Simulation summary

Mg₂BaSb₂ in P3̄m1, V_Mg center, Δμ at the growth limit of lowest defect ΔHf
functional: r2SCAN+rVV10 with HSE06 band edges
formation energy at the VBM for charge state -1: 2.47 eV
formation energy at the VBM for charge state -2: 2.76 eV

Li₃YB₂O₆ in P2₁/c, temp. 600 K
functional: r²SCAN
κL along a in a single 100 nm grain: 2.1 W/(m K)
b-axis κph within one 100 nm crystallite: 1.6 W/(m K)
single-grain lattice thermal conductivity κl (c axis, 100 nm grain): 1.8 W/(m K)

Ga₃ZnMg₁₂ in P4/mmm
functional: r²SCAN
rigidity modulus: 25.9 GPa
Young's modulus E: 65.7 GPa
Poisson's ratio: 0.27
mass density: 2.94 g cm⁻³
bulk modulus under hydrostatic loading: 47.1 GPa
universal anisotropy index A^U: 0.24

AlLiSe₂ in Fdd2
functional: TASK
threshold energy for strong absorption (10 per micrometer): 5.641 eV
589 nm reflectivity: 11.65 %
refractive index at 589 nm: 2.037
optical extinction coefficient at a wavelength of 589 nm: 0.000
refractive index at 193 nm: 2.869
optical extinction coefficient at a wavelength of 193 nm: 0.905

P6₃/mmc Cr₂AlC(101̄0) covered by I4/mcm Ni₂B(211), fit 3
functional: r2SCAN+rVV10
work of separation: 2.60 J m⁻²
shortest interatomic distance across the interface: 2.04 Å
ΔΦ (Ni₂B relative to Cr₂AlC): 0.851 eV

MnTl₃K₃Br₈ in R3̄m
functional: r2SCAN+U+rVV10
mean atoms-in-molecules (AIM) basin volume for K: 21.8 Å3
mean atoms-in-molecules (AIM) basin volume for Tl: 33.2 Å3
mean atoms-in-molecules (AIM) basin volume for Mn: 12.8 Å3
mean atoms-in-molecules (AIM) basin volume for Br: 40.4 Å3

ZrCa₂S₄ in Pbam, (010) face, outermost layer Ca, subsurface S, from the bulk band edges
functional: HSE
surface electron affinity χ: 3.82 eV

Ir3PtSn8 in Pm-3m
functional: MS1
remark: doubtful
DOS within ~0.4 eV of EF: 0.327 states/eV per atom

TiNiLa₂S₅ in Cmc2₁
functional: r²SCAN
5d-projected local density of states at the Fermi level per eV per lanthanum atom: 0.007
4f-projected local density of states at the Fermi level per eV per lanthanum atom: 0.004
3d-projected local density of states at the Fermi level per eV per nickel atom: 0.15
3d-projected local density of states at the Fermi level per eV per titanium atom: 0.085
3p-projected local density of states at the Fermi level per eV per sulfur atom: 0.013

Al₃Ni₄Ge in R3
functional: r²SCAN
rigidity modulus: 88.2 GPa
Young's modulus E: 226 GPa
Poisson's ratio: 0.28
mass density: 6.69 g cm⁻³
bulk modulus under hydrostatic loading: 171 GPa
universal anisotropy index A^U: 0.08

AlAg₂BO₄ in I4̄
functional: r²SCAN
incompressibility: 159 GPa

Fd3̄m Ge(100) covered by Fm3̄m GeTe(110), fit 4
functional: r2SCAN+rVV10
shortest interatomic distance across the interface: 2.52 Å
interface dipole: -0.0707 eV

PtCr2O8 in C2/m, holes
functional: r2SCAN + spin-orbit coupling
remark: The undoped crystal's own electrons and holes change the coefficient by 10 μV/K or more up to 10¹⁹ per cm³ at 900 K, and the second set's often at heavier doping and lower temperature too. Those values, of which some even have their sign reversed, hang on the gap, and on giving electrons and holes the same relaxation time. r2SCAN usually makes a gap too narrow. HSE06 gives these bands a gap of 2.12 eV
Seebeck coefficient at 600 K and a carrier concentration of 1e+18 cm⁻³: 755 uV/K
Seebeck coefficient at 600 K and a carrier concentration of 1e+19 cm⁻³: 561 uV/K
Seebeck coefficient at 600 K and a carrier concentration of 1e+20 cm⁻³: 362 uV/K
Seebeck coefficient at 600 K and a carrier concentration of 1e+21 cm⁻³: 164 uV/K

In₂MgSc in P4/mmm
functional: r²SCAN
Mg quadrupolar coupling constant CQ (absolute value): 3.30 MHz
highest zero-field quadrupole resonance frequency of the Mg nuclei: 0.989 MHz
principal component of the electric field gradient at the indium site: 10.6 ×10²¹ V/m²
electric field gradient asymmetry η at the indium nucleus: 0.92
In quadrupolar coupling constant CQ (absolute value): 198 MHz
highest zero-field quadrupole resonance frequency of the In nuclei: 30.6 MHz

Lu0.75Gd0.25TaO4 in P2/c, random alloy
functional: r²SCAN
mixing energy: 2.3 meV per atom
interaction parameter Ω: 0.074 eV per shared site
net spin magnetic moment per atom: 0.00 μB/atom
mass density: 9.52 g cm⁻³
volume expansion relative to Vegard's rule: 0.0 %

RhFeV₄ in P4/mmm
functional: r2SCAN + spin-orbit coupling
rhodium orbital moment m_orb for S ∥ a: -0.008 Bohr magnetons

Ni₉Pd₂Co in I4/mmm, I4/mmm ordered phase, 67% dissimilar pairs
functional: GGA-PBEsol
DOS within ~0.4 eV of EF: 1.438 states/eV per atom
spin polarization P close to the Fermi level: -64.63 %
maximum site-projected spin moment: 1.820 Bohr magnetons
energy relative to the ordered P4/mmm structure: 9.382 meV per atom

TiBr₄ in P2₁/c
functional: r2SCAN+rVV10 shifted to the HSE06 gap
lowest photon energy with direct absorption coefficient α_dir ≥ 1 μm⁻¹: 3.81 eV
calculated absorption onset relative to the band gap: 0.05 eV
lowest photon energy with direct absorption coefficient α_dir ≥ 10 μm⁻¹: 3.87 eV
linear absorption coefficient (direct transitions, 589 nm): 0.00 per μm
ideal solar cell efficiency for a 0.5 μm thick absorber with direct absorption only: 0.2 %

rhombohedral Cr₂S₃
functional: r²SCAN
Cr 3d electron count per atom (filled states): 4.7
normalized first moment of the occupied Cr 3d projected density of states about the VBM: -2.27 eV
S 3p electron count per atom (filled states): 4.7
normalized first moment of the occupied S 3p projected density of states about the VBM: -3.07 eV

Ba4AsP in P4/mmm, (101) surface, 13.2 Å film
functional: WC
DOS within ~0.2 eV of EF: 0.806 states/eV per atom

GdRbS₂ in R3̄m
functional: r2SCAN+rVV10
rms atomic displacement of rubidium per Cartesian direction at 298 K: 0.121 Å
rms atomic displacement of gadolinium per Cartesian direction at 298 K: 0.084 Å
rms atomic displacement of sulfur per Cartesian direction at 298 K: 0.091 Å

Al₂BaSi₂ in Pnma, hole transport
functional: HSE06 + spin-orbit coupling
Seebeck coefficient at 900 K and a carrier concentration of 1e+18 cm⁻³: -10 uV/K
Seebeck coefficient at 900 K and a carrier concentration of 1e+19 cm⁻³: -7 uV/K
Seebeck coefficient at 900 K and a carrier concentration of 1e+20 cm⁻³: 21 uV/K
Seebeck coefficient at 900 K and a carrier concentration of 1e+21 cm⁻³: 69 uV/K

BiTeSe in C2/m, temp. 300 K
functional: r2SCAN+rVV10
κL along a in a single 100 nm grain: 0.78 W/(m K)
b-axis κph within one 100 nm crystallite: 1.8 W/(m K)
single-grain lattice thermal conductivity κl (c axis, 100 nm grain): 0.76 W/(m K)

GaRh₂CaP in I4mm
functional: r²SCAN
rigidity modulus: 70.2 GPa
Young's modulus E: 176 GPa
Poisson's ratio: 0.25
mass density: 6.81 g cm⁻³
bulk modulus under hydrostatic loading: 115 GPa
universal anisotropy index A^U: 0.29

InHg₂Zr in P4/mmm
functional: r²SCAN
CIE 1976 lightness: 84
CIELAB a* (+ red, − green): -3
color parameter b*: 6
CIELAB chroma C*: 6

LaTl₃S₃ in P2₁/m
functional: r2SCAN+rVV10
mass density: 6.52 g cm⁻³
ΔE vs. competing phases: 6 meV per atom
atomisation energy per atom: 4.08 eV per atom

GaLiBr₄ in P2₁/c
functional: r2SCAN+rVV10
conduction-band effective mass 8° off the bc-plane normal: 0.43 m0
effective electron mass at 8° to the c direction: 0.78 m0
me*[010]: 0.79 m0

Sc₂O₂Se in P3̄m1, temperature: 300
functional: r2SCAN+rVV10
lattice thermal conductivity along the most conductive direction at 300 K (BTE, r2SCAN): 14.39 W/(m K)
isotropic average of the lattice thermal conductivity tensor at 300 K without isotopic disorder (phonon Boltzmann equation, r2SCAN meta-GGA): 14.09 W/(m K)
four-phonon contribution to the total scattering rate of heat-carrying phonons at 300 K (BTE, r2SCAN): 4.3 %
phonon MFP at 50% of cumulative κL at 300 K from the Boltzmann transport equation with r2SCAN: 31.4 nm
phononic thermal conductivity κph parallel to the crystallographic a axis at 300 K from the BTE at the r2SCAN level: 14.39 W/(m K)
lattice thermal conductivity along the b axis at 300 K (BTE, r2SCAN): 14.39 W/(m K)

Pd₁₂HfY₃ in P4/mmm
functional: r²SCAN
density of electronic states at εF: 0.25 per eV per atom

Pt3AuZn2 in P4/mmm
functional: r²SCAN
remark: metallic, and in good metals electrons carry most of the heat
Pugh ratio (K/G): 3.81
longitudinal wave velocity: 3.98 km/s
S-wave velocity VS: 1.75 km/s
Debye velocity: 1.98 km/s
ΘD: 240 K
κ_min: 0.69 W/(m K)

SrCaZnAs2 in Cmc21
functional: r2SCAN+rVV10 and r2SCAN
αe: 0.702
e⁻ polaron binding energy: 18 meV
conduction-band polaron mass: 0.37 m0
hole polaron coupling constant (Froehlich alpha): 0.759
E_bind of the hole polaron: 20 meV
polaron mass for holes: 0.63 m0

glassy Si–Al–Y–O (22.1 at.% Si, 11 at.% Al, 2.5 at.% Y and 64.4 at.% O)
functional: r²SCAN
remark: a learned potential made the glass
calculated bandgap energy with band tails included: 4.771 eV